{"formula": "KTlNpCl₆", "sg": "P-31c", "xc": "r²SCAN+rVV10", "ΔE_hull [meV/atom]": 38, "cohesive energy (E_coh) [eV/atom]": 3.81, "mass density [g cm⁻³]": 3.84, "formation energy per atom including spin-orbit coupling [eV/atom]": -1.999}
{"formula": "SiCl₄", "sg": "P2₁/c", "measured": "SiCl4 (phase not stated): density = 1.9 g/cm³ (176 K, solid)", "xc": "r²SCAN+rVV10", "ΔE_hull [meV/atom]": 0.0, "cohesive energy (E_coh) [eV/atom]": 3.51, "mass density [g cm⁻³]": 2.06}
{"formula": "C₂₂H₁₂F₈N₆NiO₂", "sg": "P-1", "xc": "r²SCAN+rVV10", "ΔE_hull [meV/atom]": 315, "cohesive energy (E_coh) [eV/atom]": 5.20, "mass density [g cm⁻³]": 2.03}
{"formula": "Sc₃B₅O₁₂", "sg": "Pmna", "xc": "DFT-r2SCAN", "ΔE_hull [meV/atom]": 0.0, "cohesive energy (E_coh) [eV/atom]": 6.96, "mass density [g cm⁻³]": 3.76}
{"formula": "Na₂ScMoO₄", "sg": "P2/m", "xc": "r²SCAN+U", "ΔE_hull [meV/atom]": 0.0, "mass density [g cm⁻³]": 4.47}
{"formula": "Rb₄U₃O₁₀", "sg": "Cmmm", "xc": "r²SCAN+U", "ΔE_hull [meV/atom]": 20, "mass density [g cm⁻³]": 6.82}
{"formula": "BiMnO(PO4)", "sg": "P21/c", "xc": "r²SCAN+U", "ΔE_hull [meV/atom]": 0.0, "mass density [g cm⁻³]": 5.77, "formation energy per atom including spin-orbit coupling [eV/atom]": -2.120}
{"formula": "Ra₂NiPuO₆", "sg": "Fm-3m", "xc": "r²SCAN+U", "ΔE_hull [meV/atom]": 0.0, "mass density [g cm⁻³]": 9.51}
{"formula": "LiBaScS₃", "sg": "Cmcm", "xc": "DFT-r2SCAN", "ΔE_hull [meV/atom]": 3, "cohesive energy (E_coh) [eV/atom]": 4.91, "mass density [g cm⁻³]": 3.63}
{"formula": "LaTaO₃(TeO₃)", "sg": "P-1", "xc": "DFT-r2SCAN", "ΔE_hull [meV/atom]": 1, "cohesive energy (E_coh) [eV/atom]": 6.18, "mass density [g cm⁻³]": 6.93, "formation energy per atom including spin-orbit coupling [eV/atom]": -2.710}
{"formula": "EuClF", "sg": "P4/nmm", "xc": "DFT-r2SCAN", "ΔE_hull [meV/atom]": 0.0, "cohesive energy (E_coh) [eV/atom]": 4.95, "mass density [g cm⁻³]": 5.88}
{"formula": "SrMn(SO₄)₂", "sg": "R-3", "xc": "r²SCAN+U", "ΔE_hull [meV/atom]": 23, "mass density [g cm⁻³]": 3.81}
{"formula": "pyrite-type CdO₂", "xc": "DFT-r2SCAN", "ΔE_hull [meV/atom]": 177, "cohesive energy (E_coh) [eV/atom]": 2.92, "mass density [g cm⁻³]": 6.39}
{"formula": "K₃Mg₂NpS₆", "sg": "C2/m", "xc": "DFT-r2SCAN", "ΔE_hull [meV/atom]": 47, "cohesive energy (E_coh) [eV/atom]": 3.93, "mass density [g cm⁻³]": 3.46, "formation energy per atom including spin-orbit coupling [eV/atom]": -1.604}
{"formula": "Ge7Si9", "sg": "Pm", "xc": "DFT-r2SCAN", "ΔE_hull [meV/atom]": 9, "cohesive energy (E_coh) [eV/atom]": 4.31, "mass density [g cm⁻³]": 3.73}
{"formula": "RbMnSn2I8", "sg": "P-1", "xc": "r²SCAN+U+rVV10", "ΔE_hull [meV/atom]": 105, "mass density [g cm⁻³]": 4.86, "formation energy per atom including spin-orbit coupling [eV/atom]": -0.672}
{"formula": "Na₄Ce₃BiS₈", "sg": "R-3m", "xc": "DFT-r2SCAN", "ΔE_hull [meV/atom]": 0.0, "cohesive energy (E_coh) [eV/atom]": 4.42, "mass density [g cm⁻³]": 4.12, "formation energy per atom including spin-orbit coupling [eV/atom]": -1.766}
{"formula": "C₇H₄FeN₃O₂S₂", "sg": "P-1", "xc": "r²SCAN+rVV10", "ΔE_hull [meV/atom]": 427, "cohesive energy (E_coh) [eV/atom]": 5.00, "mass density [g cm⁻³]": 1.99}
{"formula": "Rb₂PtSe₂", "sg": "Immm", "xc": "r²SCAN+rVV10", "ΔE_hull [meV/atom]": 0.0, "cohesive energy (E_coh) [eV/atom]": 3.69, "mass density [g cm⁻³]": 6.06, "formation energy per atom including spin-orbit coupling [eV/atom]": -1.042}
{"formula": "K₂SrNpS₄", "sg": "P2/m", "xc": "r²SCAN+rVV10", "ΔE_hull [meV/atom]": 26, "cohesive energy (E_coh) [eV/atom]": 4.55, "mass density [g cm⁻³]": 4.01, "formation energy per atom including spin-orbit coupling [eV/atom]": -1.935}
{"formula": "LaAg₂BiO₂Se₂", "sg": "P4mm", "xc": "DFT-r2SCAN", "ΔE_hull [meV/atom]": 11, "cohesive energy (E_coh) [eV/atom]": 4.29, "mass density [g cm⁻³]": 7.98, "formation energy per atom including spin-orbit coupling [eV/atom]": -1.400}
{"formula": "Na₇H₅O", "sg": "Cmcm", "xc": "DFT-r2SCAN", "ΔE_hull [meV/atom]": 35, "cohesive energy (E_coh) [eV/atom]": 2.20, "mass density [g cm⁻³]": 1.66}
{"formula": "Sr₂GdRuO₆", "sg": "I4/m", "xc": "DFT-r2SCAN", "ΔE_hull [meV/atom]": 12, "cohesive energy (E_coh) [eV/atom]": 5.77, "mass density [g cm⁻³]": 6.31}
{"formula": "Fr5AuO2Te", "sg": "P4/mmm", "xc": "r²SCAN+rVV10", "ΔE_hull [meV/atom]": 0.0, "mass density [g cm⁻³]": 6.77, "formation energy per atom including spin-orbit coupling [eV/atom]": -1.137}
{"formula": "Li2Sr3Mg2Bi4", "sg": "P-3m1", "xc": "r²SCAN+rVV10", "ΔE_hull [meV/atom]": 8, "cohesive energy (E_coh) [eV/atom]": 2.97, "mass density [g cm⁻³]": 5.79, "formation energy per atom including spin-orbit coupling [eV/atom]": -0.861}
{"formula": "DyHoO₂Te", "sg": "P2₁/m", "xc": "DFT-r2SCAN", "remark": "4f levels left out", "ΔE_hull [meV/atom]": 0.0, "mass density [g cm⁻³]": 8.06, "formation energy per atom including spin-orbit coupling [eV/atom]": -3.297}
{"formula": "Na₂Sr₃CeO₆", "sg": "C2/m", "xc": "DFT-r2SCAN", "ΔE_hull [meV/atom]": 24, "cohesive energy (E_coh) [eV/atom]": 5.18, "mass density [g cm⁻³]": 4.82}
{"formula": "double perovskite Bi₂FeCrO₆", "xc": "r²SCAN+U", "ΔE_hull [meV/atom]": 20, "mass density [g cm⁻³]": 8.42, "formation energy per atom including spin-orbit coupling [eV/atom]": -1.591}
{"formula": "BaMg₂P₂", "sg": "Fddd", "xc": "r²SCAN+rVV10", "ΔE_hull [meV/atom]": 57, "cohesive energy (E_coh) [eV/atom]": 3.67, "mass density [g cm⁻³]": 3.27}
{"formula": "C₁₄H₁₉CrNO₂S₂", "sg": "P-1", "xc": "r²SCAN+rVV10", "ΔE_hull [meV/atom]": 192, "cohesive energy (E_coh) [eV/atom]": 4.61, "mass density [g cm⁻³]": 1.59}
{"formula": "SrTeSe₂", "sg": "P1", "xc": "r²SCAN+rVV10", "ΔE_hull [meV/atom]": 68, "cohesive energy (E_coh) [eV/atom]": 3.61, "mass density [g cm⁻³]": 5.22, "formation energy per atom including spin-orbit coupling [eV/atom]": -1.147}
{"formula": "CuCo₁₁O₁₆", "sg": "P2/m", "xc": "r²SCAN+U", "remark": "One compound that might be among its lowest competing phases, Cu5Co19O32 (structure by analogy, space group R3m, with 56 atoms in its primitive cell), went uncalculated, so the energy above the hull may be too low", "ΔE_hull [meV/atom]": 5}